Simulation summary

| compound | symmetry | method | volume of the conventional unit cell (Z = 1) [Å³] | volume per atom [Å³] |
|---|---|---|---|---|
| trigonal Ta<sub>2</sub>PtSe<sub>6</sub> | P-31m | r2SCAN+D4 | 209.5 | 23.28 |